Simulation summary

Formula & Symmetry & Functional & Bulk resistivity times mean free path along the axis where the product is largest [×10⁻¹⁶ Ω m²] \\
\hline
YGa2 & P6/mmm & DFT (r2SCAN) & 18.8 \\